Simulation summary

* Sc₂SbTe (space group R3̄m): SCAN+rVV10 unit-cell volume (hexagonal axes) 302.5 Å³, number of formula units Z 3
* Ni₃CoHf₂Si₄ (space group C222): SevenNet-l3i5 (machine-learned potential) unit cell volume (20 atoms) 271.8 Å³